hafnium copper arsenide Hf2CuAs [No. 11]
functional: DFT-r2SCAN
imaginary dielectric function ε_2 (interband only) at 0.5 eV: 33
imaginary dielectric function ε_2 (interband only) at 0.75 eV: 29
imaginary dielectric function ε_2 (interband only) at 1 eV: 20
imaginary dielectric function ε_2 (interband only) at 1.25 eV: 16
imaginary dielectric function ε_2 (interband only) at 1.5 eV: 13
imaginary dielectric function ε_2 (interband only) at 2 eV: 13

silver fluoride Ag3F2 [No. 139]
functional: DFT-r2SCAN
imaginary dielectric function ε_2 (interband only) at 0.5 eV: 0.00
imaginary dielectric function ε_2 (interband only) at 0.75 eV: 0.00
imaginary dielectric function ε_2 (interband only) at 1 eV: 0.00
imaginary dielectric function ε_2 (interband only) at 1.25 eV: 0.00
imaginary dielectric function ε_2 (interband only) at 1.5 eV: 0.00
imaginary dielectric function ε_2 (interband only) at 2 eV: 0.48

Sc-Au-In compound Sc3Au2In [No. 164]
functional: DFT-r2SCAN
imaginary dielectric function ε_2 (interband only) at 3 eV: 10
imaginary dielectric function ε_2 (interband only) at 5 eV: 7.6

Sc-Hf-Ru compound Sc3HfRu4 [No. 166]
functional: DFT-r2SCAN
imaginary dielectric function ε_2 (interband only) at 0.5 eV: 31
imaginary dielectric function ε_2 (interband only) at 0.75 eV: 13
imaginary dielectric function ε_2 (interband only) at 1 eV: 4.9
imaginary dielectric function ε_2 (interband only) at 1.25 eV: 3.1
imaginary dielectric function ε_2 (interband only) at 1.5 eV: 7.1
imaginary dielectric function ε_2 (interband only) at 2 eV: 12